Calculated properties

MgZnSe2 (R3m), (10-14) surface, ending in half a plane of MgZn over 2 Se by r2SCAN+rVV10 → γ_avg 0.79 J m-2, energy of filled surface states above the top of the valence band 0.39 eV, azimuthally averaged mean surface stress (tensile > 0) 0.0 N/m
Ga₂MgSiO₆ (R3) by HSE06 → calculated band gap 5.64 eV